formula & space group & system & method & result \\
\hline
Te2SO7 & Pmn2_1 & Cl_O, 4b position, fractional coordinates 0.24, 0.91, 0.87 & r2SCAN+rVV10 with HSE06 band edges & transition level above valence band (+1/0) 3.15 eV; transition level below conduction band (+1/0) 1.81 eV; transition level above valence band (0/-1) 3.17 eV; transition level below conduction band (0/-1) 1.78 eV \\
Ni2LiO4 & Imma & - & HSE06 & calculated band gap 1.81 eV \\
Ga0.933B0.067P & P6_3mc & chemically disordered alloy & r2SCAN & mixing energy 38.4 meV/atom; interaction parameter 1.235 eV per shared site; density 4.10 g/cm³; volume above Vegard's law -0.1 % \\
niobium oxytribromide & P-42_1m & - & r2SCAN+rVV10 & shear modulus 11.1 GPa; Young's modulus 27.6 GPa; Poisson ratio 0.24; density 4.45 g/cm³; hydrostatic bulk modulus 15.9 GPa; universal anisotropy index 2.7 \\